First-principles data

At the DFT-r2SCAN level, monoclinic Au3InGa2 (P21/m, No. 11) shows a ħω_p (intraband, unscreened) of 6.42 eV, a lowest principal unscreened plasma frequency of 5.51 eV, an energy of the lowest plasmon mode of 11.25 eV, a plasmonic figure of merit −ε′/ε″ at 633 nm of 0.81, an absorptance averaged over the solar spectrum in the opaque limit of 23 % and a visible transmittance T_vis at a film thickness of 10 nm of 20 %. At the DFT-r2SCAN level, monoclinic Pd8AuP2 (C2/m, No. 12) shows a ħω_p (intraband, unscreened) of 4.02 eV, a lowest principal unscreened plasma frequency of 3.70 eV, a plasmonic figure of merit −ε′/ε″ at 633 nm of 0.23, an absorptance averaged over the solar spectrum in the opaque limit of 39 %, a visible transmittance T_vis at a film thickness of 10 nm of 27 % and a hyperbolic window width of 0.00 eV. At the DFT-r2SCAN level, tetragonal ScPd14In (P4/mmm, No. 123) shows a ħω_p (intraband, unscreened) of 4.26 eV, a lowest principal unscreened plasma frequency of 3.75 eV, a plasmonic figure of merit −ε′/ε″ at 633 nm of 0.52, an absorptance averaged over the solar spectrum in the opaque limit of 32 %, a visible transmittance T_vis at a film thickness of 10 nm of 24 % and a hyperbolic window width of 0.00 eV. According to DFT-r2SCAN, orthorhombic AgAl4 (Immm, No. 71) has a ħω_p (intraband, unscreened) of 9.89 eV, a lowest principal unscreened plasma frequency of 9.03 eV, an energy of the lowest plasmon mode of 15.45 eV, a plasmonic figure of merit −ε′/ε″ at 633 nm of 1.1, an absorptance averaged over the solar spectrum in the opaque limit of 15 % and a visible transmittance T_vis at a film thickness of 10 nm of 11 %. According to DFT-r2SCAN, orthorhombic SrAgAuGa2 (Imm2, No. 44) has a ħω_p (intraband, unscreened) of 5.13 eV, a lowest principal unscreened plasma frequency of 4.84 eV, an energy of the lowest plasmon mode of 11.62 eV, a plasmonic figure of merit −ε′/ε″ at 633 nm of 0.38, an absorptance averaged over the solar spectrum in the opaque limit of 36 % and a visible transmittance T_vis at a film thickness of 10 nm of 21 %. At the DFT-r2SCAN level, monoclinic CaAu2Al3 (C2/m, No. 12) shows a ħω_p (intraband, unscreened) of 4.96 eV, a lowest principal unscreened plasma frequency of 3.91 eV, an energy of the lowest plasmon mode of 13.33 eV, a plasmonic figure of merit −ε′/ε″ at 633 nm of 0.62, an absorptance averaged over the solar spectrum in the opaque limit of 35 % and a visible transmittance T_vis at a film thickness of 10 nm of 37 %. At the DFT-r2SCAN level, tetragonal CaPd2Ag4 (I4/mmm, No. 139) shows a ħω_p (intraband, unscreened) of 5.00 eV, a lowest principal unscreened plasma frequency of 4.39 eV, an energy of the lowest plasmon mode of 7.92 eV, a plasmonic figure of merit −ε′/ε″ at 633 nm of 0.74, an absorptance averaged over the solar spectrum in the opaque limit of 34 % and a visible transmittance T_vis at a film thickness of 10 nm of 38 %. At the DFT-r2SCAN level, hexagonal Y10Ga3Te3 (P-62m, No. 189) shows a ħω_p (intraband, unscreened) of 1.65 eV, a lowest principal unscreened plasma frequency of 1.55 eV, an energy of the lowest plasmon mode of 13.33 eV, an absorptance averaged over the solar spectrum in the opaque limit of 49 %, a visible transmittance T_vis at a film thickness of 10 nm of 30 % and a hyperbolic window width of 0.00 eV. At the DFT-r2SCAN level, tetragonal La2HfIn9 (P4/mmm, No. 123) shows a ħω_p (intraband, unscreened) of 4.53 eV, a lowest principal unscreened plasma frequency of 4.15 eV, an energy of the lowest plasmon mode of 12.03 eV, a plasmonic figure of merit −ε′/ε″ at 633 nm of 0.58, an absorptance averaged over the solar spectrum in the opaque limit of 30 % and a visible transmittance T_vis at a film thickness of 10 nm of 19 %. According to DFT-r2SCAN, tetragonal Y2MgPt4Ga3 (P-4m2, No. 115) has a ħω_p (intraband, unscreened) of 4.42 eV, a lowest principal unscreened plasma frequency of 3.91 eV, an energy of the lowest plasmon mode of 14.54 eV, a plasmonic figure of merit −ε′/ε″ at 633 nm of 0.57, an absorptance averaged over the solar spectrum in the opaque limit of 38 % and a visible transmittance T_vis at a film thickness of 10 nm of 40 %. At the DFT-r2SCAN level, cubic BaSn2 (Fd-3m, No. 227) shows a ħω_p (intraband, unscreened) of 4.43 eV, an energy of the lowest plasmon mode of 11.27 eV, a plasmonic figure of merit −ε′/ε″ at 633 nm of 0.93, an absorptance averaged over the solar spectrum in the opaque limit of 27 %, a visible transmittance T_vis at a film thickness of 10 nm of 37 % and a mean ε2 over 800–2500 nm (interband only, no Drude term) of 35. At the r2SCAN+rVV10 level, cubic Y4SbTe3 (Pm-3m, No. 221) shows a ħω_p (intraband, unscreened) of 5.01 eV, an energy of the lowest plasmon mode of 15.99 eV, an absorptance averaged over the solar spectrum in the opaque limit of 51 %, a visible transmittance T_vis at a film thickness of 10 nm of 66 % and a mean ε2 over 800–2500 nm (interband only, no Drude term) of 2.4. At the DFT-r2SCAN level, hexagonal Ca3NiIn3Ge2 (P-62m, No. 189) shows a ħω_p (intraband, unscreened) of 3.16 eV, a lowest principal unscreened plasma frequency of 3.00 eV, an energy of the lowest plasmon mode of 12.84 eV, an absorptance averaged over the solar spectrum in the opaque limit of 45 %, a visible transmittance T_vis at a film thickness of 10 nm of 20 % and a hyperbolic window width of 0.00 eV. According to DFT-r2SCAN, trigonal CrNiSb2 (P-3m1, No. 164) has a ħω_p (intraband, unscreened) of 3.70 eV, a lowest principal unscreened plasma frequency of 2.79 eV, an energy of the lowest plasmon mode of 16.57 eV, a plasmonic figure of merit −ε′/ε″ at 633 nm of 0.09, an absorptance averaged over the solar spectrum in the opaque limit of 43 % and a visible transmittance T_vis at a film thickness of 10 nm of 27 %. According to DFT-r2SCAN, monoclinic La2NiPdCu (P21/m, No. 11) has a ħω_p (intraband, unscreened) of 3.04 eV, a lowest principal unscreened plasma frequency of 2.66 eV, an energy of the lowest plasmon mode of 10.97 eV, a plasmonic figure of merit −ε′/ε″ at 633 nm of 0.01, an absorptance averaged over the solar spectrum in the opaque limit of 43 % and a visible transmittance T_vis at a film thickness of 10 nm of 26 %. According to DFT-r2SCAN, Sc3AuN (R-3c) has a ħω_p (intraband, unscreened) of 2.88 eV, a lowest principal unscreened plasma frequency of 2.68 eV, an energy of the lowest plasmon mode of 12.35 eV, an absorptance averaged over the solar spectrum in the opaque limit of 57 %, a visible transmittance T_vis at a film thickness of 10 nm of 38 % and a hyperbolic window width of 0.00 eV. At the DFT-r2SCAN level, CuZn5Ga (C2/c) shows a ħω_p (intraband, unscreened) of 6.44 eV, a lowest principal unscreened plasma frequency of 5.32 eV, an energy of the lowest plasmon mode of 12.61 eV, a plasmonic figure of merit −ε′/ε″ at 633 nm of 0.55, an absorptance averaged over the solar spectrum in the opaque limit of 23 % and a visible transmittance T_vis at a film thickness of 10 nm of 10 %. At the DFT-r2SCAN level, rhombohedral Mg7Al10 (R-3m, No. 166) shows a ħω_p (intraband, unscreened) of 5.23 eV, a lowest principal unscreened plasma frequency of 4.52 eV, an energy of the lowest plasmon mode of 13.37 eV, a plasmonic figure of merit −ε′/ε″ at 633 nm of 1.2, an absorptance averaged over the solar spectrum in the opaque limit of 19 % and a visible transmittance T_vis at a film thickness of 10 nm of 12 %. At the DFT-r2SCAN level, LaZn5Al7 (Imm2) shows a ħω_p (intraband, unscreened) of 6.04 eV, a lowest principal unscreened plasma frequency of 5.95 eV, an energy of the lowest plasmon mode of 14.03 eV, a plasmonic figure of merit −ε′/ε″ at 633 nm of 1.3, an absorptance averaged over the solar spectrum in the opaque limit of 18 % and a visible transmittance T_vis at a film thickness of 10 nm of 13 %. At the DFT-r2SCAN level, Y2HfAg (P4/mmm) shows a ħω_p (intraband, unscreened) of 3.64 eV, a lowest principal unscreened plasma frequency of 3.14 eV, an energy of the lowest plasmon mode of 12.15 eV, a plasmonic figure of merit −ε′/ε″ at 633 nm of 0.44, an absorptance averaged over the solar spectrum in the opaque limit of 40 % and a visible transmittance T_vis at a film thickness of 10 nm of 30 %. At the r2SCAN+rVV10 level, orthorhombic AuSn2Bi (Cmcm, No. 63) shows a ħω_p (intraband, unscreened) of 5.68 eV, a lowest principal unscreened plasma frequency of 2.72 eV, an energy of the lowest plasmon mode of 12.40 eV, a plasmonic figure of merit −ε′/ε″ at 633 nm of 0.60, an absorptance averaged over the solar spectrum in the opaque limit of 25 % and a visible transmittance T_vis at a film thickness of 10 nm of 15 %. According to DFT-r2SCAN, orthorhombic Mg2Ir2Ga (Immm, No. 71) has a ħω_p (intraband, unscreened) of 4.42 eV, a lowest principal unscreened plasma frequency of 3.15 eV, an energy of the lowest plasmon mode of 17.92 eV, a plasmonic figure of merit −ε′/ε″ at 633 nm of 0.21, an absorptance averaged over the solar spectrum in the opaque limit of 44 % and a visible transmittance T_vis at a film thickness of 10 nm of 28 %. At the DFT-r2SCAN level, Y3Pt7Ga4 (C2/m) shows a ħω_p (intraband, unscreened) of 3.09 eV, a lowest principal unscreened plasma frequency of 2.56 eV, an energy of the lowest plasmon mode of 13.80 eV, an absorptance averaged over the solar spectrum in the opaque limit of 44 %, a visible transmittance T_vis at a film thickness of 10 nm of 24 % and a hyperbolic window width of 0.00 eV.